tetragonal Au2TmGe2 (space group I4/mmm) | r²SCAN | volume of the unit cell (Z = 2) 194.3 Å³
monoclinic dimercury sulfate (Hg2SO4) (space group P2/c) | rev-vdW-DF2 | unit-cell volume 238.7 Å³ | number of formula units Z 2
TaRh2Co (space group Ama2) | HSE06 (remark: doubtful: the cells may be in different spin or electronic states, so their differences needn't come from the stated change) | unit-cell volume 215.2 Å³ | number of atoms in the cell 16
tetragonal Ta2CrO6 (space group P42/mnm) | r²SCAN | unit-cell volume 201.1 Å³ | number of atoms in the cell 18
monoclinic Y5N3F4 (space group C2/m) | r2SCAN+D4 | unit cell volume 682.6 Å³ | number of atoms in the cell 48
tetragonal dicopper sulfide (Cu2S) (space group P43212) | r2SCANh | unit cell volume (Z = 4) 176.0 Å³
tetragonal RuBaO4 (space group I41/a) | r2SCAN+rVV10 | volume of the conventional unit cell (Z = 4) 393.1 Å³ | volume per atom 16.38 Å³
Hf3Pt12Al (space group P4/mmm) | r²SCAN | volume of the unit cell 252.0 Å³ | number of formula units Z 1 | volume per atom 15.75 Å³
tetragonal NiIr2Si6 (space group I4/mmm) | PBEsol | unit cell volume 261.1 Å³ | number of atoms in the cell 18
monoclinic Bi2LaK3Te6 (space group C2/m) | r2SCAN+rVV10 | unit cell volume 890.6 Å³ | number of formula units Z 2
monoclinic AlInO3 (space group C2/m) | PBEsol | cell volume V (20 atoms) 237.1 Å³
trigonal Pb3Tl2Pd3Cs (space group P3m1) | r²SCAN | conventional cell volume (9 atoms) 271.1 Å³
tetragonal LiYLa4S8 (space group I-4) | r²SCAN | volume of the unit cell 647.0 Å³ | number of formula units Z 2
tetragonal Na2KBN2 (space group I4/mmm) | PBEsol | unit-cell volume (12 atoms) 181.6 Å³
tetragonal ZnMg2O3 (space group P42/mmc) | PBEsol | unit cell volume (12 atoms) 174.5 Å³
trigonal InScN2 (space group P-3m1) | PET-MAD-S 1.6 (machine-learned potential) | volume of the conventional unit cell (12 atoms) 142.9 Å³
tetragonal Si24O50 (space group I-4m2) | r²SCAN | unit cell volume (Z = 2) 2701 Å³ | volume per atom 18.25 Å³
tetragonal CdPb4Te5 (space group I4/mmm) | GFN1-xTB (tight binding) | unit cell volume (Z = 2) 600.1 Å³ | volume per atom 30.00 Å³
monoclinic Y5Te7 (space group C2/m) | MACE-MPA-0 (machine-learned potential) | unit cell volume 780.1 Å³ | number of formula units Z 2 | volume per atom 32.50 Å³
ScAuGa (space group Pnma) | r²SCAN | unit-cell volume (12 atoms) 219.5 Å³
orthorhombic Er2Ba3P4S16 (space group Pbcn) | RPBE | cell volume (100 atoms) 2759 Å³
monoclinic Ag4Ca5 (space group P21/c) | r²SCAN | volume of the unit cell 503.6 Å³ | number of formula units Z 2
rock-salt lanthanum monoselenide | PBEsol | unit-cell volume 218.1 Å³ | number of atoms in the cell 8 | volume per atom 27.26 Å³
rhombohedral thallium bismuth disulfide (TlBiS2) (space group R-3m) | PBEsol | unit cell volume (hexagonal axes) 313.8 Å³ | number of formula units Z 3
trigonal Cd3ZnMg2SSe5 (space group P3m1) | PET-OMAD-S (machine-learned potential) | conventional cell volume (12 atoms) 311.2 Å³
tetragonal In4RhMg (space group I4/mcm) | r2SCAN+rVV10 | unit cell volume (24 atoms) 511.7 Å³
Au2AgPdIn2 (space group C2) | HSE06 | unit cell volume 219.9 Å³ | number of formula units Z 2
hexagonal NbTiN2 (space group P-6m2) | PBEsol | conventional cell volume 39.57 Å³ | number of formula units Z 1
monoclinic CdMgCa2Si4O12 (space group C2) | PET-OMat-S (machine-learned potential) | volume of the conventional unit cell 484.6 Å³ | number of atoms in the cell 40
orthorhombic MoNb5C6 (space group Pmma) | r²SCAN | volume of the unit cell (24 atoms) 265.4 Å³ | volume per atom 11.06 Å³
orthorhombic Ga2ZnPd4Sc (space group Immm) | r²SCAN | conventional cell volume 484.0 Å³ | number of atoms in the cell 32 | volume per atom 15.12 Å³
C15 NaAu2 | r²SCAN | unit-cell volume (24 atoms) 484.1 Å³